Calculated properties

1. Ba2MgRh2 (Immm): r2SCAN intensity reflection coefficient at 450 nm 48 %, intensity reflection coefficient at 550 nm 45 %, intensity reflection coefficient at 633 nm 51 %, intensity reflection coefficient at 650 nm 52 %
2. Na6PtGe2 (R-3m): r2SCAN intensity reflection coefficient at 450 nm 33 %, intensity reflection coefficient at 550 nm 35 %, intensity reflection coefficient at 633 nm 33 %, intensity reflection coefficient at 650 nm 33 %
3. CaScPd6 (P4/mmm): r2SCAN intensity reflection coefficient at 450 nm 60 %, intensity reflection coefficient at 550 nm 55 %, intensity reflection coefficient at 633 nm 48 %, intensity reflection coefficient at 650 nm 49 %
4. Ti4Pt5Al (P4/mmm): r2SCAN intensity reflection coefficient at 450 nm 49 %, intensity reflection coefficient at 550 nm 53 %, intensity reflection coefficient at 633 nm 55 %, intensity reflection coefficient at 650 nm 55 %